- monoclinic MgSnO3 (space group P21/m, monoclinic): HSE06 lattice constant a 5.396 Å, lattice constant b 3.236 Å, lattice constant c 7.823 Å, density 4.871 g/cm³, mean distance to the nearest neighbour 1.994 Å, β of the conventional cell 107.6 °
- Cd3MgS2Te2 (space group Pmm2), +1.6% biaxial strain in the (100) plane: r2SCAN lattice constant a 4.472 Å, lattice constant b 4.350 Å, lattice constant c 12.29 Å, density 4.729 g/cm³, mean distance to the nearest neighbour 2.656 Å, shortest distance from Mg to its first shell of neighbours 2.525 Å